First-principles data

[r2SCAN+U] V2O3F3 (P1): energy above hull = 8 meV/atom, density = 3.48 g/cm³
[r²SCAN] InCo4La2Ge3 (P-4m2): states at the Fermi level per eV per atom of its element (Ge 4p) = 0.30
[r2SCAN+rVV10] PtCd2Br8 (C2/m): energy above hull = 65 meV/atom, cohesive energy = 2.53 eV/atom, density = 5.28 g/cm³, formation energy with spin-orbit coupling = -0.647 eV/atom
[PBE0] cubic Y2O3 (Ia-3), Hf–Zr defect pair (Hf_Y–Zr_Y): transition level above valence band (+2/+1) = 5.20 eV, transition level above valence band (+1/0) = 5.33 eV, transition level above valence band (0/-1) = 5.82 eV
[r2SCAN+U] VCrLi2O4 (P2/m): mean Bader charge (Li) = 0.90 e, mean Bader charge (Cr) = 1.81 e, mean Bader charge (V) = 1.90 e, mean Bader charge (O) = -1.38 e
[r2SCAN+rVV10] Ga2AsSe4 (P4/nnc): electrons per atom (filled shells, Ga 4s) = 1.0, band centre from the valence band top (filled shells, Ga 4s) = -7.05 eV, electrons per atom (filled shells, Ga 4p) = 1.7, electrons per atom (filled shells, As 4s) = 1.9, band centre from the valence band top (filled shells, As 4s) = -9.89 eV, electrons per atom (filled shells, As 4p) = 2.8
[r²SCAN] Pd2CeGe2 (I4/mmm): electrons per atom (filled shells, Ce 5d) = 2.1, band centre from the Fermi level (filled shells, Ce 5d) = -2.42 eV, electrons per atom (filled shells, Ce 4f) = 1.1, band centre from the Fermi level (filled shells, Ce 4f) = -0.41 eV, electrons per atom (filled shells, Pd 4d) = 9.3, band centre from the Fermi level (filled shells, Pd 4d) = -3.40 eV
[r2SCAN + SOC] Sc3LaTe6 (P21/m): valence spin splitting = 0.00 meV, valence spin splitting coefficient α = 0.00 eV Å, conduction spin splitting = 0.00 meV, conduction spin splitting coefficient α = 0.00 eV Å
[r²SCAN] IrTi4N2 (Cmcm): colour CIELAB (L*) = 79, colour CIELAB (a*) = 1, colour CIELAB (b*) = 5, colour CIELAB (C*) = 5
[r²SCAN] Rh2NiTi (P4/mmm): shear modulus = 119 GPa, Young's modulus = 305 GPa, Poisson ratio = 0.28, density = 9.87 g/cm³, hydrostatic bulk modulus = 230 GPa, universal anisotropy index = 0.55
[HSE] MgGeP2 (I-42d): electronic permittivity = 7.97, refractive index = 2.82, birefringence = 0.086, reflectance below the gap = 0.227, electronic polarisability = 14.7 Å³ per formula unit
[PET-OMAD-S (machine-learned potential)] anticotunnite Li2O, -1.2% equibiaxial strain in (001): energy relative to the unstrained cell = 1.200 meV/atom, mean in-plane stress, positive in tension = -2.131 GPa
[rev-vdW-DF2] MoGeO2 (P3m1): density of states within about 0.2 eV of the Fermi level = 0.370 states/eV per atom, mean Fermi velocity = 5.590 10⁵ m/s
[r2SCAN+rVV10] ScTe2 (C2/m): states at the Fermi level = 0.15 per eV per atom
[WC] In2ScLuN4 (P2/m): calculated band gap = 1.58 eV
[r²SCAN] Ti3CAs (Cmcm): shear modulus = 112 GPa, Young's modulus = 277 GPa, Poisson ratio = 0.23, density = 5.59 g/cm³, hydrostatic bulk modulus = 171 GPa, universal anisotropy index = 0.35
[HSE] Ir3DyB2 (P6/mmm): undoped conductivity over relaxation time (a, 300 K) = 280 ×10¹⁸ per Ω m s, undoped conductivity over relaxation time (a, 600 K) = 280 ×10¹⁸ per Ω m s, undoped conductivity over relaxation time (a, 900 K) = 270 ×10¹⁸ per Ω m s, undoped conductivity over relaxation time (c, 300 K) = 600 ×10¹⁸ per Ω m s, undoped conductivity over relaxation time (c, 600 K) = 620 ×10¹⁸ per Ω m s, undoped conductivity over relaxation time (c, 900 K) = 640 ×10¹⁸ per Ω m s
[r²SCAN] Ga2Pd2MgLa (P-3m1): width of hyperbolic range = 0.00 eV, mean interband ε2 from 800 to 2500 nm = 31
[r²SCAN] BaPdAuIn (R3m): states at Fermi level with spin-orbit coupling = 0.47 per eV per atom
[r2SCAN with HSE06 band edges] Ca2Mg(PO4)2·2H2O (P-1), Mg vacancy (remark: further charges may be stable): transition level above valence band (+2/+1) = 0.42 eV, transition level below conduction band (+2/+1) = 7.05 eV, transition level above valence band (-1/-2) = 2.36 eV, transition level below conduction band (-1/-2) = 5.11 eV
[r2SCAN+rVV10] Pm-3m NiAl(110) on I41/a BaMoO4(001): shortest distance across = 1.86 Å, interface dipole = 1.55 eV
[r²SCAN] Zr3Ti (Imm2): reflectance (450 nm) = 61 %, reflectance (550 nm) = 63 %, reflectance (633 nm) = 63 %, reflectance (650 nm) = 63 %
[HSE] YRbFr2F6 (Fm-3m): calculated band gap = 8.07 eV
[r²SCAN] Ga2MgCa3 (P4/mmm): permittivity at 633 nm (ε1) = -8.0, permittivity at 633 nm (ε2) = 11
[r2SCAN+rVV10] Tl2TeI8 (C2/m): electrons per atom (filled shells, Tl 6s) = 1.8, band centre from the valence band top (filled shells, Tl 6s) = -4.43 eV, electrons per atom (filled shells, Tl 6p) = 1.2, electrons per atom (filled shells, Te 5s) = 2.0, band centre from the valence band top (filled shells, Te 5s) = -11.61 eV, electrons per atom (filled shells, Te 5p) = 3.2
[r2SCAN+U+rVV10] V2TlCs3Cl9 (C2/m): sizes of spin moments (with spin-orbit coupling, V) = 2.11 μB
[r²SCAN] ZnCaBa2 (P4/mmm): density = 3.61 g/cm³
[r2SCAN+U] Ti2CaO4 (Pnma): distance to the next valence band of its spin = 0.00 eV
[HSE06 with spin-orbit coupling where it matters, at 300 K] ordered MgSe0.75S0.25 (P63/mmc): density-of-states mass of the electrons in HSE06 = 0.42 mₑ
[r2SCAN+rVV10] monoclinic ZrS3 (001) with a cubic RuAl (110) overlayer: shortest distance across = 2.32 Å, interface dipole = -0.19 eV
[r2SCAN+rVV10] C18H12Lu2O14 (P-1), self-localized electron (remark: the carrier may be free): trapping energy = 0.57 eV, level below conduction band = 1.29 eV, distortion energy = 0.72 eV
[r2SCAN shifted to the HSE06 gap] Nb2YO5N (P1): refractive index at 589 nm (at 33° from b) = 2.30, refractive index at 589 nm (at 29° from a) = 2.38, refractive index at 589 nm (at 17° from c) = 2.47